First-principles data

Compound  Symmetry  Method  Result
Y₂NBr₂Cl  No. 12  HSE06 hybrid DFT  calculated band gap 2.93 eV
Nb₂O₃N  No. 44  r2SCAN meta-GGA  least plasma energy over polarisations 0.54 eV; ratio of the second-greatest to the greatest of the three principal plasma energies 0.27; share of sunlight that a flat surface absorbs 66 %; transmittance of daylight through a film 10 nm thick 85 %; plasmonic quality −ε1/ε2 at 633 nm 0.00; reflectance at 633 nm 21 %